{"compound": "Li4Ga4Se7Te", "space_group": "P3m1", "method": "r²SCAN+D3(BJ)", "cell volume V (16 atoms) [Å³]": 353.0}